At the r2SCAN level, KPa(PO4)2 (P-3) shows an E_CB2 − E_CB1 of 0.37 eV, an effective mass (holes) of 4.0 m0, a density of states effective mass of holes of 7.9 m0, a hole effective density of states (Nv) at 300 K of 5.6e+20 cm^-3 and a valence-band separation Ev1 − Ev2 of 0.00 eV.